DFT results

According to DFT-r2SCAN, Co70B18Fe12 metallic glass (remark: a learned potential made the glass; this method failed its lab check) has a vibrational thermal conductivity κ_vib (300 K) of 0.97 W m-1 K-1.

At the DFT-r2SCAN level, Sc2GeO4 [R-3m] (at 1.5 GPa) shows a lattice constant a of 3.232 Å, a cell length c of 29.60 Å, a theoretical density of 4.215 g/cm³, an average nearest-neighbour interatomic distance of 2.148 Å, a smallest first-neighbour distance of oxygen of 2.003 Å and a distance from oxygen to the furthest atom in its first coordination sphere of 2.365 Å.

At the r²SCAN with HSE06 band edges level, C on P's site in IrSbP [P21/c] (in the growth that favours it most) (remark: further charges may be stable) shows an energy of defect formation with the Fermi level at the gap centre of 2.66 eV.

According to r²SCAN + spin-orbit coupling, CoV12 [R-3m] has a MAE per unit volume of -0.29 MJ/m³ and a magneto-crystalline anisotropy energy E_MCA of -0.063 meV per magnetic atom.

At the r²SCAN with HSE06 band edges level, interstitial K in beta-K2CO3 [C2/c] (in the growth that favours it most) (remark: further charges may be stable) shows an energy of formation for net charge 0 with the electron chemical potential at the VBM of 2.99 eV.

According to TM, GaZnCo2Pt2Hf2 [P-4m2] has a total magnetic moment per atom of 0.4 Bohr magnetons per atom.

At the DFT-r2SCAN level, PdNi3Y2Ge4 [P-4m2] shows a C_abs/V of a small sphere in water (400–700 nm) of 21 μm²/μm³ and a C_abs/V of a small sphere in water (700–1350 nm) of 6.5 μm²/μm³.

According to DFT-HSE06, Cd3Zn2SSe4 [Imm2] (+0.75% biaxial strain in the (001) plane) has a cell volume per atom of 26 Å^3/atom.

According to vdW-DF3-opt1, VB3 [R-3m] has a cell volume per atom of 8 Å^3/atom.

At the DFT-r2SCAN level, ZnPtTeO6 [P-31c] shows a total (electronic + ionic) dielectric constant of 12.

At the DFT-r2SCAN level, the (103) surface of SrPtAuAl5 [Imm2] (ending in Au over 2 Al) shows an electron work function of 4.0 eV.

At the r²SCAN+rVV10 level, C15H12Au2Cl6N4 [P-1] shows a ⟨q_Bader⟩(Au) of 0.91 e, a ⟨q_Bader⟩(C) of 0.16 e, a ⟨q_Bader⟩(N) of -0.81 e, a ⟨q_Bader⟩(H) of 0.12 e and a ⟨q_Bader⟩(Cl) of -0.41 e.

At the r²SCAN+rVV10 level, Ta7S12 [C2/m] shows a 5d-projected electron count per Ta site in the occupied bands of 3.9, a 3p-projected electron count per S site in the occupied bands of 4.4 and a centre of gravity of the occupied S 3p states with respect to the Fermi energy of -3.95 eV.

According to DFT-HSE06, InPt2Zn [Pmm2] (+1% biaxial strain in the (010) plane, other dimensions held) has a lowest zone-center optical phonon frequency (negative if imaginary) of 39.16 cm^-1.

At the r²SCANh level, V2WO8 [P1] (Cm order with 20% unlike pairs) shows a calculated energy band gap of 2.3 eV.

According to r²SCAN+rVV10, K4Re2OCl10 [I4/mmm] has a size of the spin moment per rhenium atom with spin-orbit interaction included of 1.02 μ_B.

According to DFT-r2SCAN, Al2YbS4 [Cccm] (at 600 K) has a κL,a of 3.0 W m-1 K-1, a κ_lat (b axis) of 0.83 W m-1 K-1 and a κL,c of 0.83 W m-1 K-1.

At the r²SCAN+rVV10 level, body-centered tetragonal indium(101) on a cubic germanium(100) substrate shows a smallest cross-interface atomic separation of 2.73 Å and an interface dipole barrier of -0.414 eV.

According to DFT-r2SCAN, Ga2NiYb [Cmcm] has an unscreened Drude plasma energy of 4.03 eV, a minimum unscreened plasma energy over polarizations of 3.45 eV, a position of the lowest plasmon resonance of 14.27 eV, a −Re(ε)/Im(ε) at a wavelength of 633 nm of 0.15, an absorptance averaged over the solar spectrum in the opaque limit of 40 % and a luminous transmittance of a 10 nm thick film of 28 %.

According to DFT-r2SCAN, Al3Au8La3 [C2/m] has a theoretical density of 11.61 g/cm³, an E_hull (compound itself excluded from the hull) of 21 meV atom⁻¹, an atomisation energy per atom of 4.34 eV/atom and a DOS at the Fermi level of 0.48 per eV per atom.

At the DFT-r2SCAN level, Sr3AlHO4 [I4/mcm] shows an electron DOS effective mass of 1.9 m₀, an effective density of states at the conduction band edge at 300 K of 6.4e+19 per cm³, a CB1–CB2 separation of 0.04 eV, an effective mass of a hole (m*h) of 2.4 m₀, a valence-band density-of-states effective mass of 4.9 m₀ and a valence band effective density of states Nv at 300 K of 2.8e+20 per cm³.

According to r²SCAN+U+rVV10, MnCoO4 [Pmc21] has a highest phonon frequency ω_max of 708 cm^-1, a highest LO phonon frequency at Γ of 708 cm^-1, a ⟨ωph⟩ of 446 cm^-1, a ΘD from the first moment of the phonon DOS of 855 K, a widest gap in the phonon density of states of 0 cm^-1 and an E_ZPE of 82.9 meV atom⁻¹.

According to r²SCAN+rVV10, Fm-3m Pt(100) on P42/mbc PdSe(001) has a smallest cross-interface atomic separation of 2.40 Å and an interface dipole barrier of 0.588 eV.

According to r²SCAN+rVV10 and PBEsol+U, UAgBa3S6 [R-3c] has a total (electronic + ionic) dielectric constant of 15.